Computed values

Q: What does r2SCAN+rVV10 give for C₆H₈Ag₅N₃O₁₁S₂ (C2/m, #12)?
A: The volume of the conventional unit cell is 1502 Å³, the number of atoms in the cell is 140 and the volume per atom is 10.73 Å³.